{"compound": "IrAsSe", "space_group": "Pca2_1", "method": "r²SCAN", "Vzz at the As nucleus [×10²¹ V/m²]": 25.2, "(Vxx − Vyy)/Vzz at the As site": 0.01, "modulus of the arsenic nuclear quadrupole coupling e²Qq/h [MHz]": 189, "highest As NQR frequency [MHz]": 94.7, "Vzz at the Se nucleus [×10²¹ V/m²]": 10.3, "(Vxx − Vyy)/Vzz at the Se site": 0.08}